Computed values

r²SCAN gives TmIr₃B₂ [P6/mmm, hexagonal] a reflectivity for light of wavelength 450 nm of 47 %, a reflectivity for light of wavelength 550 nm of 57 %, a reflectivity for light of wavelength 633 nm of 53 % and a reflectivity for light of wavelength 650 nm of 52 %.

r²SCAN predicts that Zr3S [I-4] has a reflectivity for light of wavelength 450 nm of 55 %, a reflectivity for light of wavelength 550 nm of 57 %, a reflectivity for light of wavelength 633 nm of 58 % and a reflectivity for light of wavelength 650 nm of 58 %.

r²SCAN predicts that WRuRhIr [Pmmm, orthorhombic] has a reflectivity for light of wavelength 450 nm of 66 %, a reflectivity for light of wavelength 550 nm of 67 %, a reflectivity for light of wavelength 633 nm of 69 % and a reflectivity for light of wavelength 650 nm of 69 %.

r²SCAN gives HfNiRhZn [F4̄3m, cubic] a reflectivity for light of wavelength 450 nm of 42 %, a reflectivity for light of wavelength 550 nm of 43 %, a reflectivity for light of wavelength 633 nm of 37 % and a reflectivity for light of wavelength 650 nm of 39 %.